DFT results

Q: What does r2SCAN+rVV10 shifted to the HSE06 gap give for C₁₄H₁₈ClN₃O₄ (P-1, #2)?
A: The E_onset (direct absorption, α = 1/μm) is 3.11 eV, the calculated onset energy in excess of the band gap E_g is 0.00 eV, the E_onset (direct absorption, α = 10/μm) is 3.11 eV, the direct absorption coefficient at 589 nm is 0.00 per μm and the theoretical maximum power conversion efficiency of a 0.5 μm thick solar cell from direct absorption is 3.3 %.

Q: What does r²SCAN give for GeRuSc₂ (P4/mmm, #123)?
A: The optical reflectivity R at 450 nm is 49 %, the optical reflectivity R at 550 nm is 54 %, the optical reflectivity R at 633 nm is 57 % and the optical reflectivity R at 650 nm is 57 %.

Task: estimate the r²SCAN result for Ca2CuGe (P21/m).
Answer: magnetic polarization J 0.026 T and spin polarization P at the Fermi energy 8 %

Q: What does r²SCAN give for CuSSe (Pmn2₁, #31)?
A: The ΔH_f is -0.15 eV/atom.